DFT results

We ran OFR2 on Tl2SnS3 (C2/m) and found that its volume of the unit cell (Z = 4) is 650.6 Å³.

We ran hybrid DFT (HSE06) on SnPb3STe3 (Pmm2) and found that its volume of the unit cell (Z = 1) is 264.0 Å³.

We ran DFT (r2SCAN) on Fe4 Ga3 Ge1 (R3, No. 146) and found that its volume of the unit cell (hexagonal axes, Z = 3) is 314.2 Å³.

When copper(II) chromate (Cmcm, No. 63) is calculated with DFT (r2SCAN), the volume of the unit cell (24 atoms) is 278.9 Å³.

When Al1 B5 N6 (Amm2, No. 38) is calculated with PBE+D3, the volume of the unit cell (Z = 2) is 241.9 Å³ and the volume per atom is 10.08 Å³.

When B20 MnSi (P213) is calculated with r2SCAN+rVV10, the volume of the unit cell (Z = 4) is 94.00 Å³.

When In2Ga2PAs3 (Pmm2) is calculated with DFT (PBEsol), the volume of the unit cell is 197.1 Å³ and the number of formula units Z is 1.

When Co21 Ni1 Pt2 (Immm, No. 71) is calculated with DFT (PBEsol), the volume of the unit cell (48 atoms) is 522.3 Å³ and the volume per atom is 10.88 Å³.

We ran DFT-LDA on Ba2 H5 Ir1 (I4mm, No. 107) and found that its volume of the unit cell (Z = 2) is 245.9 Å³.

When Cl1 Sb1 Sn1 (P3m1, No. 156) is calculated with PBE+D3(BJ), the volume of the unit cell is 89.84 Å³ and the number of atoms in the cell is 3.

When Cr1 Nb5 O6 (P4/mmm, No. 123) is calculated with DFT (r2SCAN), the volume of the unit cell (12 atoms) is 145.9 Å³.

When Br6 La1 Na3 (R-3, No. 148) is calculated with r2SCAN+rVV10, the volume of the unit cell (hexagonal axes, Z = 3) is 953.7 Å³.